| Compound | Symmetry | Case | Functional | Remark | Result |
|---|---|---|---|---|---|
| monoclinic RuCd2MgO6 | P21/c, No. 14 | - | r2SCAN | - | formation energy -1.47 eV per atom |
| hexagonal dysprosium trihydride | - | - | r2SCAN with spin–orbit coupling | The undoped crystal's own electrons and holes change the coefficient by 10 μV/K or more up to 10¹⁹ per cm³ at 300 K, up to 10¹⁹ at 600 K and up to 10²⁰ at 900 K, and the second set's often at heavier doping and lower temperature too. Those values hang on the gap, and on giving electrons and holes the same relaxation time. r2SCAN can close a real gap. In the DFT code and without spin-orbit coupling, HSE06 gives these bands a gap of 0.22 eV | undoped Seebeck coefficient (a, 300 K) 2 μV/K; undoped Seebeck coefficient (a, 600 K) 3 μV/K; undoped Seebeck coefficient (a, 900 K) 4 μV/K; undoped Seebeck coefficient (c, 300 K) 28 μV/K; undoped Seebeck coefficient (c, 600 K) 31 μV/K; undoped Seebeck coefficient (c, 900 K) 30 μV/K |
| cubic TiSr6O8 | Fm-3m, No. 225 | for T = 300 K | r2SCAN | - | lattice thermal conductivity 3.9 W/(m K); isotopically pure lattice thermal conductivity 3.9 W/(m K); lattice thermal conductivity in 100 nm grains 2.7 W/(m K); lattice thermal diffusivity 1.8 mm²/s; isochoric heat capacity 2.12 MJ/(m³ K); heat capacity weighted anharmonic linewidth percent of frequency 3.5 |
| tetragonal CuRh4Sr2Sb3 | P-4m2, No. 115 | - | r2SCAN | - | shear modulus 31.2 GPa; Young's modulus 85.5 GPa; Poisson ratio 0.37; density 8.07 g/cm³; hydrostatic bulk modulus 106 GPa; universal anisotropy index 0.66 |
| orthorhombic AgAsSe | Pnma, No. 62 | - | B1WC | doubtful: the k-points may have missed a band edge, or a crossing of bands | theoretical smallest direct gap 0.184 eV |
| Ba3La3InO9 | R3 | - | WC | doubtful: it includes the strain energy of another functional's geometry | formation energy -2.98 eV per atom |
| triclinic C22H24O16Sm2 | P-1, No. 2 | - | r2SCAN+rVV10 | - | bulk over shear modulus 2.52; longitudinal sound speed 4.57 km/s; transverse sound speed 2.33 km/s; mean sound speed 2.61 km/s; Debye temperature 364 K; minimum lattice thermal conductivity 1.1 W/(m K) |
| tetragonal ordered Sr0.75Ca0.25F2 | I4/mmm, No. 139 | electron transport | HSE06 with spin–orbit coupling | - | highest power factor over relaxation time (300 K) 3.1 ×10¹⁰ W/(m K² s); highest power factor over relaxation time (600 K) 8.5 ×10¹⁰ W/(m K² s); highest power factor over relaxation time (900 K) 15 ×10¹⁰ W/(m K² s) |
| triclinic NbLi4KO5 | P-1, No. 2 | H interstitial (H_i), at the chemical potential limit most favorable to the defect | r2SCAN with HSE06 band edges | further charges may be stable | formation energy with Fermi level in mid gap 1.16 eV |
| orthorhombic Ga3Ir2Mg | Cmmm, No. 65 | - | r2SCAN | - | wavelength (dip in reflectance) 440 nm; reflectance (dip in reflectance) 25 % |
| tetragonal Si2BAs | I-42d, No. 122 | (001) slab, 2 Si termination above BAs and, on the other side, BAs termination above 2 Si | r2SCAN | - | mean surface energy 1.64 J/m²; mean tensile surface stress averaged over directions 1.5 N/m |
| Ruddlesden-Popper Ba2SnO4 | I4/mmm | - | r2SCAN+D3(BJ)-ATM | - | theoretical smallest direct gap 3.856 eV |
| 4H-silicon carbide | P63mc, No. 186 | defect pair of a Si monovacancy and the H interstitial (V_Si–H_i) | HSE06 | v_Si–H_i can rearrange into a lower defect; v_Si can rearrange into a lower defect | binding energy (positive if they attract) (Fermi level at the valence band's top) 2.66 eV; binding energy (positive if they attract) (Fermi level at mid-gap) 4.08 eV; binding energy (positive if they attract) (between neutral defects) 5.00 eV |
| orthorhombic Au2Cu6Pd4Y | Immm, No. 71 | (001) slab | RPBE | - | adsorption energy of whole CO2 in RPBE -0.67 eV |
| orthorhombic InCo2La2 | Cmmm, No. 65 | - | r2SCAN | - | log moment slope with log volume 0.81; hydrostatic bulk modulus 56.3 GPa |
| tetragonal Nb3Ra2CsO10 | P4/mmm, No. 123 | - | r2SCAN with spin–orbit coupling | - | valence spin splitting 0.00 meV; valence spin splitting coefficient α 0.00 eV Å; conduction spin splitting 0.00 meV; conduction spin splitting coefficient α 0.00 eV Å |